DFT-r2SCAN gives Rh5AuBe4 in P4/mmm a total magnetic moment of 0.00 μB/formula unit.
DFT-r2SCAN predicts that MoPtGe in Pnma has a net magnetic moment per formula unit of 0.00 μB.
r²SCAN+U+rVV10 predicts that CdI2-type TiCl$_2$ (remark: it relaxed far from the starting structure; in its own antiferromagnetic order) has a magnetic moment of 0.00 μB per formula unit.
DFT-PBEsol predicts that O2 Pd1 Tl1 in Imma, orthorhombic has a total spin moment of 0.00 μB per formula unit.
optB86b-vdW gives Co2Al5 in P63/mmc a total magnetic moment per formula unit of 0.00 μB.
LDA (VWN) predicts that rock salt CrN in Fm$\bar{3}$m, cubic (remark: not the ground state) has a total magnetic moment of 1.47 μB/formula unit.
DFT-r2SCAN gives Cs1 K1 La2 O12 Th2 Ti2 in Pmma, orthorhombic a magnetic moment of 0.00 μB per formula unit.
r²SCAN+rVV10 gives Cs1 Rb1 Ru2 S4 in Cm, monoclinic a net magnetic moment of 0.00 μB/formula unit.
DFT-r2SCAN predicts that Bi1 In1 Sn6 Te8 in P4$_2$/mmc, tetragonal has a net moment per formula unit of 0.00 μB.
DFT-r2SCAN gives O3 Ra1 Ru1 in Pm$\bar{3}$m, cubic a total spin moment of 2.30 μB per formula unit.
PBEsol+SOC gives Au1 Co4 Ta1 in F$\bar{4}$3m, cubic (remark: doubtful) a magnetic moment per formula unit of 2.81 μB.
DFT-r2SCAN gives Bi1 Ni1 O6 W1 in C2/m, monoclinic (remark: another spin order may be lower) a total magnetic moment per formula unit of 2.20 μB.
r²SCAN+rVV10 predicts that Li$_2$WO$_4$·H$_2$O in Pna2$_1$, orthorhombic has a net magnetic moment per formula unit of 0.00 μB.
DFT-r2SCAN gives Au1 Cu1 Mg1 O2 in Cccm, orthorhombic a total magnetic moment of 0.00 μB/formula unit.
r²SCAN+rVV10 gives TlI7 in Pbam a net magnetic moment per formula unit of 0.00 μB.
DFT-HSE06 predicts that Al4 Co2 Cu1 Pt1 in I4/mmm, tetragonal (remark: another spin order may be lower) has a magnetic moment of 2.78 μB/formula unit.
DFT-r2SCAN gives PbAl3(BO3)4 in R32 a net magnetic moment per formula unit of 0.74 μB.
DFT-HSE06 predicts that Co2 Ni1 W1 in I$\bar{4}$m2, tetragonal (remark: another spin order may be lower) has a total spin moment of 2.95 μB per formula unit.
DFT-r2SCAN gives YCr4Ga8 in I4/mmm a net moment per formula unit of 0.00 μB.
DFT-r2SCAN predicts that B4 Ca1 Ni4 in P4$_2$/n, tetragonal has a net moment of 0.00 μB/formula unit.
DFT-r2SCAN predicts that In7 Pu1 in Fm$\bar{3}$m, cubic (remark: the magnetic order is undecided) has a total magnetic moment of 5.81 μB per formula unit.
HSE12 gives Fe8 Mn1 Ni1 Pd2 in Pmm2, orthorhombic (remark: another spin order may be lower) a net magnetic moment of 29.63 μB per formula unit.
DFT-PBEsol gives Cu2 Pu1 Si2 in I4/mmm, tetragonal a magnetic moment per formula unit of 0.00 μB.
DFT-r2SCAN gives SrCo2As2 in I4/mmm (remark: other calculations of this phase find no net moment) a total magnetic moment of 1.21 μB/formula unit.